Computed values

Q: What does DFT (r2SCAN) give for Zr₃TiZn₈ (P3m1)?
A: The magnetisation is 0.28 T and the spin polarisation at Fermi level is -15 %.

Q: What does DFT (r2SCAN) give for CuNi5S8 (F-43m)?
A: The magnetisation is 0.061 T and the spin polarisation at Fermi level is 77 %.

Task: estimate the r2SCAN+U result for TlCaUCl6 (P-31c).
Answer: magnetisation 0.12 T

Q: What does DFT (r2SCAN) give for Ce₃CuSnS₇ (P6₃)?
A: The magnetisation is 0.13 T.

Task: estimate the DFT (r2SCAN) result for Zr₂Co₂Ge₂C (C2/m).
Answer: magnetisation 0.24 T and spin polarisation at Fermi level 7 %

Task: estimate the r2SCAN+U result for W17O47 (P2/m).
Answer: magnetisation 0.023 T and spin polarisation at Fermi level 7 %

Q: What does r2SCAN+U give for Cs₂UI₂Cl₄ (I4/mmm)?
A: The magnetisation is 0.065 T.

Task: estimate the DFT (r2SCAN) result for EuCuScSe₂S (Cmcm).
Answer: magnetisation 0.65 T